Calculated properties

CsLi2YI6 (P1) by r²SCAN+rVV10 -> Li–I nearest-neighbor distance 2.72 Å, Y–I nearest-neighbor distance 2.97 Å, Cs–I nearest-neighbor distance 3.79 Å
CoI2·2H2O (P-1) by r²SCAN+U+rVV10 -> O–H nearest-neighbor distance 0.97 Å, Co–O nearest-neighbor distance 2.04 Å, H–I nearest-neighbor distance 2.58 Å
Cr4Ba3Na2F20 (P2_1/c, monoclinic) by r²SCAN+U -> Cr–F nearest-neighbor distance 1.89 Å, Na–F nearest-neighbor distance 2.22 Å, Ba–F nearest-neighbor distance 2.64 Å
Sn5Se6 (C2/m, monoclinic) by r²SCAN+rVV10 -> Sn–Se nearest-neighbor distance 2.84 Å
Cu4Mn3Ge2 (P-62m, hexagonal) by r2SCAN -> Cu–Ge nearest-neighbor distance 2.48 Å, shortest Cu–Cu distance 2.49 Å, Mn–Cu nearest-neighbor distance 2.55 Å
BaPdBi (P63/mmc) by r²SCAN+rVV10 -> Pd–Bi nearest-neighbor distance 2.71 Å, Ba–Pd nearest-neighbor distance 3.65 Å
CuRu3Y2 (R-3m, rhombohedral) by r2SCAN -> shortest Ru–Ru distance 2.63 Å, Ru–Cu nearest-neighbor distance 2.65 Å, Y–Ru nearest-neighbor distance 3.07 Å
IrK2Te3O12 (C2/m, monoclinic) by r2SCAN -> Te–O nearest-neighbor distance 1.87 Å, Ir–O nearest-neighbor distance 1.97 Å, K–O nearest-neighbor distance 2.86 Å
Li3Ag2Cl6 (C2/m) by r2SCAN -> Li–Cl nearest-neighbor distance 2.49 Å, Ag–Cl nearest-neighbor distance 2.52 Å
Al5Zn2Ca (Immm, orthorhombic) by r2SCAN -> Zn–Al nearest-neighbor distance 2.51 Å, Ca–Zn nearest-neighbor distance 3.11 Å
Mn2Ti2C3 (C2/m, monoclinic) by r2SCAN -> Mn–C nearest-neighbor distance 1.99 Å, Ti–C nearest-neighbor distance 2.09 Å
La5Ge3Se (P6_3/mcm, hexagonal) by r2SCAN -> La–Se nearest-neighbor distance 2.98 Å, La–Ge nearest-neighbor distance 3.19 Å
Na2Li2PaS4 (C2/m) by r2SCAN -> Li–S nearest-neighbor distance 2.42 Å, Pa–S nearest-neighbor distance 2.75 Å, Na–S nearest-neighbor distance 2.86 Å
AuCu14Pt (Amm2, orthorhombic) by r2SCAN -> shortest Cu–Cu distance 2.49 Å, Cu–Au nearest-neighbor distance 2.57 Å, Pt–Cu nearest-neighbor distance 2.57 Å
C12H7CeN2O7 (Cc, monoclinic) by r²SCAN+rVV10 -> O–H nearest-neighbor distance 0.97 Å, C–H nearest-neighbor distance 1.08 Å, C–O nearest-neighbor distance 1.26 Å, C–N nearest-neighbor distance 1.34 Å, Ce–O nearest-neighbor distance 2.41 Å
C3H4Cl2N4O4 (Cc, monoclinic) by r²SCAN+rVV10 -> H–N nearest-neighbor distance 1.02 Å, C–H nearest-neighbor distance 1.09 Å, O–N nearest-neighbor distance 1.20 Å, C–N nearest-neighbor distance 1.31 Å, shortest C–C distance 1.51 Å, C–Cl nearest-neighbor distance 1.72 Å
Rh5TaTi6 (Immm, orthorhombic) by r2SCAN -> Ti–Rh nearest-neighbor distance 2.64 Å, Ti–Ta nearest-neighbor distance 2.69 Å
Zn8AuIr2 (Cmmm, orthorhombic) by r2SCAN -> Ir–Zn nearest-neighbor distance 2.44 Å, Au–Zn nearest-neighbor distance 2.55 Å, shortest Zn–Zn distance 2.58 Å
CoCr2Ge (F-43m, cubic) by r2SCAN -> Cr–Co nearest-neighbor distance 2.54 Å, shortest Cr–Cr distance 2.54 Å, Cr–Ge nearest-neighbor distance 2.54 Å
RhSc2Ge2 (P4/mbm, tetragonal) by r2SCAN -> Rh–Ge nearest-neighbor distance 2.51 Å, Sc–Ge nearest-neighbor distance 2.71 Å
BiTlCs2Cl6 (P2_1/c, monoclinic) by r²SCAN+rVV10 -> Bi–Cl nearest-neighbor distance 2.71 Å, Tl–Cl nearest-neighbor distance 3.05 Å, Cs–Cl nearest-neighbor distance 3.46 Å
SnNiPd2 (P4/mmm, tetragonal) by r2SCAN -> Pd–Ni nearest-neighbor distance 2.76 Å, Pd–Sn nearest-neighbor distance 2.76 Å
LaMn5P3 (Cmcm) by r2SCAN -> Mn–P nearest-neighbor distance 2.33 Å, La–P nearest-neighbor distance 3.06 Å
SnFr2Te2Se (C2/m, monoclinic) by r²SCAN+rVV10 -> Sn–Se nearest-neighbor distance 2.63 Å, Sn–Te nearest-neighbor distance 2.69 Å, Fr–Te nearest-neighbor distance 3.76 Å